Calculated properties

Formula; Symmetry; Theory; Direct absorption at 589 nm [per μm]; Efficiency of an ideal solar cell 0.5 μm thick by direct absorption [%]
Rb₂HgMnCl₆; #225; r2SCAN+U+rVV10 shifted to the HSE06 gap; 0.11; 5.9
NaMgHgSb; #216; r2SCAN shifted to the HSE06 gap; 110; 13.4
Sn6SiO8; F-43m; r2SCAN shifted to the HSE06 gap; 0.00; 6.6
CoRh₅S₈; #216; r2SCAN shifted to the HSE06 gap; 61; 20.7
VFeCoBe; #216; r2SCAN shifted to the HSE06 gap; 47; 33.2
Fr2AgAsI6; Fm-3m; r2SCAN shifted to the HSE06 gap + spin-orbit coupling; 25; 11.1